{"formula": "Sc5SiTe5", "sg": "Cm", "xc": "r2SCAN", "total magnetic moment [μB per formula unit]": 0.00}
{"formula": "L12 NiPt3", "sg": "Pm-3m", "xc": "PBE", "remark": "not the ground state", "net moment per formula unit [μB]": 1.00}
{"formula": "MgFe2O4", "sg": "R3m", "xc": "PBE", "net magnetic moment [μB/formula unit]": 0.00}
{"formula": "HfV2Co", "sg": "Cm", "xc": "r2SCAN", "remark": "the magnetic order is undecided", "magnetic moment [μB per formula unit]": 0.58}
{"formula": "KLaS4", "sg": "P4/nbm", "xc": "r2SCAN", "net magnetic moment [μB/formula unit]": 0.00}
{"formula": "Ti6Sn2C", "sg": "Fm-3m", "xc": "r2SCAN", "total magnetic moment [μB/formula unit]": 0.00}
{"formula": "FeCoB2", "sg": "Pmn21", "xc": "PBEsol", "magnetic moment per formula unit [μB]": 1.07}
{"formula": "Hf4CO", "sg": "P2/m", "xc": "r2SCAN", "magnetic moment per formula unit [μB]": 0.00}
{"formula": "Au6Sn7Si3P12", "sg": "Cmm2", "xc": "r2SCAN+rVV10", "net magnetic moment [μB per formula unit]": 0.00}
{"formula": "CrVS4", "sg": "P-6m2", "xc": "r2SCAN+rVV10", "total spin moment per formula unit [μB]": 0.92}
{"formula": "MgB8H6", "sg": "C2/m", "xc": "r2SCAN", "magnetic moment per formula unit [μB]": 0.00}
{"formula": "Ba7Cu8PdSi16O48", "sg": "P1", "xc": "HSE06", "remark": "the magnetic order is undecided", "net moment per formula unit [μB]": 0.00}